| formula | space group | method | result |
|---|---|---|---|
| GaB3P4 | P-43m | GFN1-xTB (tight binding) | volume of the unit cell 117.0 Å³; number of formula units Z 1 |
| Al8Te2Se3S3 | P3m1 | PBE+D3(BJ) | volume of the conventional unit cell 394.1 Å³; number of formula units Z 1 |
| MnAu6Ag2 | C2/m | r²SCAN | cell volume V 309.9 Å³; number of formula units Z 2 |
| beta-lead fluoride | - | GGA-PBE | unit cell volume (12 atoms) 218.6 Å³ |
| Ba3HgTa2O9 | P-3m1 | r²SCAN | cell volume 223.0 Å³; number of formula units Z 1 |
| YVSe4 | I4_1/amd | PET-OMAD-S (machine-learned potential) | cell volume V 645.6 Å³; number of formula units Z 4 |
| MgHgZn3Te5 | Imm2 | HSE | cell volume 622.0 Å³; number of formula units Z 2; volume per atom 31.10 Å³ |
| HgZnSeTe | R3m | GGA-PBE | unit cell volume (hexagonal axes) 361.0 Å³; number of formula units Z 3 |
| YZn2 | P6_3/mmc | SevenNet-0 (machine-learned potential) | conventional cell volume (Z = 4) 233.0 Å³; volume per atom 19.42 Å³ |
| HgAl2Te4 | I-4 | HSE | volume of the unit cell 459.9 Å³; number of formula units Z 2 |
| TiGe | Pnma | r²SCAN | unit cell volume 127.5 Å³; number of formula units Z 4; volume per atom 15.94 Å³ |
| Bi3InTe6 | Cmc2_1 | r²SCAN | volume of the conventional unit cell (40 atoms) 1460 Å³ |